## rhombohedral LaMn2Si in R3m
r²SCAN results
energy of formation: -0.39 eV per atom

## Fe14CoCd in Cmmm, +2.4% biaxial strain in the (001) plane
r²SCAN results
lattice constant a: 5.967 Å
lattice constant b: 8.451 Å
lattice constant c: 7.964 Å
density: 7.883 g/cm³
mean distance to the nearest neighbour: 2.454 Å
shortest distance from Fe to its first shell of neighbours: 2.380 Å

## orthorhombic Sr2IrRhZn4 in Amm2
PET-OMAD-S (machine-learned potential) results
remark: without LO-TO splitting
top optical phonon: 216 cm⁻¹

## triclinic TlPtAlSe4 in P-1, no spin
r2SCAN+rVV10 results
density: 6.92 g/cm³
cohesive energy: 3.82 eV/atom
states at Fermi level: 0.037 per eV per atom

## orthorhombic Mg14SnBi in Amm2
r²SCAN results
electrons per atom (filled shells, Sn 5s): 1.8
band centre from the Fermi level (filled shells, Sn 5s): -7.25 eV
electrons per atom (filled shells, Sn 5p): 3.7
band centre from the Fermi level (filled shells, Sn 5p): -3.00 eV
electrons per atom (filled shells, Bi 6s): 1.9
band centre from the Fermi level (filled shells, Bi 6s): -11.40 eV

## Pt7Cu5 in Pmm2
r²SCAN results
shear modulus: 72 GPa
Young's modulus: 196 GPa

## NaCoTaO4 in C2/m
r2SCAN+U results
net moment: 0.00 μB per atom

## orthorhombic La3Au9Ga2 in Immm
r²SCAN results
colour CIELAB (L*): 81
colour CIELAB (a*): 2
colour CIELAB (b*): 8
colour CIELAB (C*): 8

## tetragonal V4O5 in I4/m
HSE results
theoretical band gap: 1.69 eV

## monoclinic KSO2Cl in P2_1
HSE results
theoretical band gap: 4.42 eV

## monoclinic BaAuSbSe3 in P2_1/m
r2SCAN+rVV10 shifted to the HSE06 gap results
refractive index at long wavelengths: 3.25
electronic permittivity: 10.6
refractive index at 589 nm: 3.85
birefringence at long wavelengths: 0.194
birefringence at 589 nm: 0.177
onset of direct absorption at 1 per μm: 1.14 eV

## tetragonal Ca4GeP in P4/mmm, cadmium dopant on a calcium site, 1 in 16
DFT-LDA results
remark: doubtful: it includes the strain energy of another functional's geometry
substitution energy: 1.10 eV

## tetragonal PrOBr (praseodymium oxybromide) in P4/nmm, bromine-on-oxygen antisite, in the growth that favours it most
r2SCAN+rVV10 with HSE06 band edges results
remark: further charges may be stable
formation energy with Fermi level at valence band top (charge +1): -1.46 eV
formation energy with Fermi level at valence band top (charge 0): 3.34 eV

## Cs2MgU2Te6 in C2/m
r2SCAN+rVV10 results
mean Bader charge (Cs): 0.78 e
mean Bader charge (Mg): 1.65 e
mean Bader charge (U): 1.77 e
mean Bader charge (Te): -1.13 e

## diamond-cubic Ge in Fd-3m, In on Ge's site next to Sn on Ge's site
HSE results
remark: shallow levels aren't counted
only stable charge: -1 e

## monoclinic YAlSe3 in Pm
r²SCAN results
density: 4.12 g/cm³
energy above competing phases: 16 meV/atom
cohesive energy: 4.65 eV/atom